Computed values

HSE run on Ag2F3 (R-3c, #167) finished: calculated gap of one spin = 3.54 eV